DFT results

According to r²SCAN+rVV10, C32H30CoN2O10 (P-1) has a mean Bader basin volume (N) of 13.7 Å³, a mean Bader basin volume (H) of 5.7 Å³, a mean Bader basin volume (Co) of 9.4 Å³, a mean Bader basin volume (C) of 9.7 Å³ and a mean Bader basin volume (O) of 16.8 Å³. At the r²SCAN level, Sr4OF6 (P42/nmc) (remark: without LO-TO splitting) shows a highest zone-center phonon frequency of 420 cm-1. At the r²SCAN level, AlZn2Ca8 (Immm) shows a formation energy of -0.06 eV/atom. At the r²SCAN level, TiRhAs (F-43m) (remark: signs depend on the cell's orientation) shows a Pockels coefficient (r41) of -0.54 pm/V.